formula	symmetry	functional	result
Sc3ZnIn	Cmcm	DFT (r2SCAN)	number of electrons in occupied 5p states per In atom 3.0; normalized first moment of the occupied In 5p projected density of states about E_F -2.25 eV
Zn2GaAl4	R-3m	DFT (r2SCAN)	ρλ product along the least favorable axis 6.69 ×10⁻¹⁶ Ω m²
Lu5Si3	P63/mcm	DFT (r2SCAN)	V_zz(Si) 2.91 ×10²¹ V/m²; quadrupole asymmetry parameter for silicon 0.15
Al2W3N6	Cm	a learned potential, quasi-harmonic to first order, on a structure that the potential relaxed and DFT didn't	MLIP-predicted CLTE at T = 300 K, averaged over the three axes 4.5 ppm/°C; MLIP-predicted mean CLTE, 300 K to 1000 K 5.9 ppm/°C; MLIP-predicted mode-averaged Gruneisen parameter at T = 300 K 1.43; MLIP-predicted isochoric thermal pressure coefficient at 300 K 4.01 MPa/K